Calculated properties

r²SCAN+rVV10 predicts that CaPbSn2Cl8 (space group P-1) has an enthalpy of formation of -1.63 eV/atom.
r2SCAN gives V₅S₈ (space group C2/m) an enthalpy of formation of -1.20 eV/atom.
r2SCAN predicts that Sr₆RhAg₂ (space group P2₁/c) has an enthalpy of formation of -0.20 eV/atom.
r2SCAN predicts that KBa₂AgBr₆ (space group R3) has an enthalpy of formation of -2.05 eV/atom.
PBEsol gives VMoNi₁₂InGa (space group I4mm) an enthalpy of formation of -0.21 eV/atom.
r2SCAN gives BaRuGaP (space group P4/nmm) an enthalpy of formation of -0.77 eV/atom.
r²SCAN+rVV10 predicts that Tl₂BiP₂S₇ (space group C2/c) has an enthalpy of formation of -0.47 eV/atom.
r2SCAN gives Ni₃Sn₂In (space group Cmcm) an enthalpy of formation of -0.17 eV/atom.